DFT results

With r2SCAN+U, we obtain for Ba3 La1 O12 Ti4 in P4/mmm a Ti local moment of 0.20 μB.

Calculations on Fe4Ni7Pt in P-1 with DFT-r2SCAN yield a Pt local moment of 0.37 μB.

Calculations on Ga2 Sr8 Zn1 in C2/m with DFT-r2SCAN yield a Zn local moment of -0.17 μB and a Ga local moment of -0.07 μB.

With DFT-r2SCAN, we obtain for Cr1 O6 Po1 Y1 in P-31c an O local moment of 0.00 μB.

With DFT-r2SCAN, we obtain for Cu2 S5 Sr2 U1 in C2/m a U local moment of 1.93 μB.

Calculations on As2 Gd1 Lu1 in R-3m with DFT-r2SCAN yield a Gd local moment of 7.02 μB and an As local moment of -0.05 μB.

With r2SCAN+U, we obtain for NaLi2PuCl6 in R3 a Pu local moment of 4.72 μB.

Calculations on Mn1 Ni1 Rh1 Zn1 in F-43m with DFT-r2SCAN yield a Mn local moment of 3.70 μB, a Ni local moment of 0.62 μB, a Rh local moment of 0.31 μB and a Zn local moment of -0.04 μB.

Calculations on La3 Sb2 Y1 in Immm with r2SCAN+rVV10 yield an Y local moment of 0.40 μB.

Calculations on Gd1 La2 Mg3 Pt1 Rh2 in Amm2 with DFT-r2SCAN yield a Gd local moment of 7.12 μB and a Rh local moment of -0.04 μB.

With DFT-r2SCAN, we obtain for Mn1 P2 Sr1 W1 in I-4m2 a Sr local moment of -0.03 μB, a W local moment of -0.03 μB and a Mn local moment of 3.12 μB.

Calculations on Cr1 Mo1 Nb2 in Imma with DFT-r2SCAN yield a Cr local moment of 0.88 μB.

Calculations on Pu3 Rb4 Sb1 Te8 in R-3m with r2SCAN+rVV10 yield a Pu local moment of 4.99 μB.

Calculations on Fe6 In1 Sc12 in Im-3 with DFT-r2SCAN yield a Sc local moment of -0.18 μB, a Fe local moment of 2.08 μB and an In local moment of 0.03 μB.

Calculations on Cl9 Cr2 Rb3 Sr1 in P-3m1 with r2SCAN+U+rVV10 yield a Cr local moment of 3.54 μB.

Calculations on Al3 Co8 Cr4 Ge1 in R-3m with DFT-r2SCAN yield a Ge local moment of -0.04 μB.

With r2SCAN+U, we obtain for Ca2 Co1 O6 Re1 in P21/c a Co local moment of 2.57 μB and a Re local moment of -0.40 μB.

Calculations on Ca2 Eu1 Ir1 O6 in R-3 with DFT-r2SCAN yield a Eu local moment of 6.07 μB, an Ir local moment of -0.93 μB and an O local moment of -0.15 μB.

With DFT-r2SCAN, we obtain for Pd1 Zn3 Zr3 in Imm2 a Pd local moment of 0.05 μB.

Calculations on KLi2NpBr6 in R3 with r2SCAN+U yield a Np local moment of 3.79 μB.

Calculations on Co1 Fe7 in P2/m with DFT-r2SCAN yield a Co local moment of 1.98 μB.

Calculations on Fr4RbHg3F12 in Im-3m with DFT-r2SCAN yield a Hg local moment of 0.11 μB.

Calculations on Ni1 Pt12 Rh3 in P4/mmm with DFT-r2SCAN yield a Ni local moment of 1.07 μB.

Calculations on VMnCo2 in P4/mmm with DFT-r2SCAN yield a V local moment of -1.69 μB, a Mn local moment of 2.89 μB and a Co local moment of 1.54 μB.

With DFT-r2SCAN, we obtain for Al2 Cu4 Mn1 Sc1 in P4/mmm a Sc local moment of -0.04 μB and a Mn local moment of 3.78 μB.

With DFT-r2SCAN, we obtain for Co1 Fe4 Ti5 in P4/mmm a Co local moment of 1.33 μB.

Calculations on NaScPuBr6 in P-31c with r2SCAN+rVV10 yield a Sc local moment of 0.25 μB and a Pu local moment of 5.29 μB.

With DFT-r2SCAN, we obtain for Ni2 Pd1 in Fd-3m a Ni local moment of 0.77 μB and a Pd local moment of 0.16 μB.

With r2SCAN+U, we obtain for F5 K2 Na1 O1 V1 in I4mm a V local moment of 0.74 μB and an O local moment of -0.10 μB.

With DFT-r2SCAN, we obtain for Fe8 Mn1 Zr3 in R3m a Mn local moment of 3.71 μB.

With DFT-r2SCAN, we obtain for Co2 P1 S3 in P21 a P local moment of -0.04 μB.

With DFT-r2SCAN, we obtain for Ba2 Nb1 Np1 O6 in C2/m a Np local moment of 3.16 μB and a Nb local moment of 0.14 μB.